DFT (PBEsol) predicts that InGaAlP3 in I4mm has a unit cell volume (12 atoms) of 227.0 Å³.
DFT (PBE) predicts that CrVO3 in R3c has a unit cell volume (hexagonal axes) of 302.7 Å³, a number of atoms in the cell of 30 and a volume per atom of 10.09 Å³.
PET-OMAD-S (machine-learned potential) gives Ge7Si in C2/m a unit cell volume of 716.0 Å³ and a number of atoms in the cell of 32.
DFT (PBEsol) gives Al2Ge2O7 in C2/m a unit cell volume of 237.2 Å³, a number of formula units Z of 2 and a volume per atom of 10.78 Å³.
N12 predicts that YSb2O4Cl in P4/mmm has a unit cell volume (8 atoms) of 121.5 Å³.
r2SCAN+rVV10 gives Cs2MnP2Se6 in P2_1/c a unit cell volume of 656.0 Å³, a number of formula units Z of 2 and a volume per atom of 29.82 Å³.
DFT (PBEsol) gives Ti2Ni2AlSb in R3m a unit cell volume (hexagonal axes, 18 atoms) of 287.2 Å³.
rigid-ion Morse (force field) predicts that BaZnO2 in P3121 has a unit cell volume of 204.9 Å³ and a number of formula units Z of 3.
r2SCAN+rVV10 gives K2TeSe3 in Cc a unit cell volume of 811.9 Å³ and a number of atoms in the cell of 24.
DFT (r2SCAN) predicts that ThNi2Ge2 in I4/mmm has a unit cell volume (Z = 2) of 167.6 Å³.
PBE+D3(BJ) gives PbSnSb2 in R3m a unit cell volume (hexagonal axes) of 480.1 Å³, a number of atoms in the cell of 12 and a volume per atom of 40.01 Å³.
DFT (r2SCAN) gives YGa in Cmcm a unit cell volume (8 atoms) of 191.2 Å³.
r2SCAN+rVV10 gives NbCo in Pmma a unit cell volume of 55.19 Å³ and a number of formula units Z of 2.
PET-OMat-S (machine-learned potential) predicts that Hf2PbSi in Pmn2_1 has a unit cell volume (8 atoms) of 169.1 Å³.
DFT (r2SCAN) gives Na3F2Cl in P-3m1 a unit cell volume of 90.12 Å³ and a number of atoms in the cell of 6.
DFT (r2SCAN) predicts that RbCeON in R3m has a unit cell volume (hexagonal axes) of 225.5 Å³ and a number of atoms in the cell of 12.